Simulation summary

According to HSE06 + SOC, electrons in In2S3 (Imm2) has a S (900 K, doping 1e+18 cm⁻³) of -447 uV/K, a S (900 K, doping 1e+19 cm⁻³) of -254 uV/K and a S (900 K, doping 1e+20 cm⁻³) of -98 uV/K. At the HSE06 + SOC level, holes in HfZr2Ni3PdAs4 (Pm) shows a S (900 K, doping 1e+18 cm⁻³) of 0 uV/K, a S (900 K, doping 1e+19 cm⁻³) of 0 uV/K, a S (900 K, doping 1e+20 cm⁻³) of 4 uV/K and a S (900 K, doping 1e+21 cm⁻³) of 20 uV/K. At the r2SCAN + SOC level, holes in BeCd3Te4 (I-42m, tetragonal) shows a S (900 K, doping 1e+18 cm⁻³) of 628 uV/K, a S (900 K, doping 1e+19 cm⁻³) of 430 uV/K, a S (900 K, doping 1e+20 cm⁻³) of 240 uV/K and a S (900 K, doping 1e+21 cm⁻³) of 94 uV/K. At the r2SCAN + SOC level, electrons in O4SiZn2-I shows a S (900 K, doping 1e+18 cm⁻³) of -516 uV/K, a S (900 K, doping 1e+19 cm⁻³) of -319 uV/K and a S (900 K, doping 1e+20 cm⁻³) of -141 uV/K. According to HSE06 + SOC, holes in CaMgP2O7 (P-1) (remark: The holes are so heavy that they may hop rather than move in bands, which the calculation assumes) has a S (900 K, doping 1e+18 cm⁻³) of 789 uV/K, a S (900 K, doping 1e+19 cm⁻³) of 591 uV/K, a S (900 K, doping 1e+20 cm⁻³) of 392 uV/K and a S (900 K, doping 1e+21 cm⁻³) of 188 uV/K. At the HSE06 + SOC level, electrons in Cd2Na14O9 (P-3, trigonal) shows a S (900 K, doping 1e+18 cm⁻³) of -510 uV/K, a S (900 K, doping 1e+19 cm⁻³) of -314 uV/K and a S (900 K, doping 1e+20 cm⁻³) of -138 uV/K. According to r2SCAN + SOC, holes in AgLaO2 (P63/mmc, hexagonal) has a S (900 K, doping 1e+18 cm⁻³) of 886 uV/K, a S (900 K, doping 1e+19 cm⁻³) of 688 uV/K, a S (900 K, doping 1e+20 cm⁻³) of 490 uV/K and a S (900 K, doping 1e+21 cm⁻³) of 293 uV/K. According to HSE06 + SOC, holes in Sr4Al6O12Te (I-43m) (remark: The holes are so heavy that they may hop rather than move in bands, which the calculation assumes) has a S (900 K, doping 1e+18 cm⁻³) of 785 uV/K, a S (900 K, doping 1e+19 cm⁻³) of 586 uV/K, a S (900 K, doping 1e+20 cm⁻³) of 387 uV/K and a S (900 K, doping 1e+21 cm⁻³) of 180 uV/K. At the HSE06 + SOC level, holes in O5PTa (Pnma, orthorhombic) shows a S (900 K, doping 1e+18 cm⁻³) of 767 uV/K, a S (900 K, doping 1e+19 cm⁻³) of 568 uV/K, a S (900 K, doping 1e+20 cm⁻³) of 370 uV/K and a S (900 K, doping 1e+21 cm⁻³) of 166 uV/K. According to HSE06 + SOC, electrons in Cu2SnS3 (Cmc21) has a S (900 K, doping 1e+18 cm⁻³) of -353 uV/K, a S (900 K, doping 1e+19 cm⁻³) of -223 uV/K and a S (900 K, doping 1e+20 cm⁻³) of -110 uV/K. According to r2SCAN + SOC, holes in Ag2MgInF7 (Imma) (remark: The holes are so heavy that they may hop rather than move in bands, which the calculation assumes) has a S (900 K, doping 1e+18 cm⁻³) of 873 uV/K, a S (900 K, doping 1e+19 cm⁻³) of 680 uV/K, a S (900 K, doping 1e+20 cm⁻³) of 482 uV/K and a S (900 K, doping 1e+21 cm⁻³) of 282 uV/K. According to HSE06 + SOC, holes in Ga2Hf (I41/amd, tetragonal) has a S (900 K, doping 1e+18 cm⁻³) of 12 uV/K, a S (900 K, doping 1e+19 cm⁻³) of 12 uV/K, a S (900 K, doping 1e+20 cm⁻³) of 11 uV/K and a S (900 K, doping 1e+21 cm⁻³) of 9 uV/K.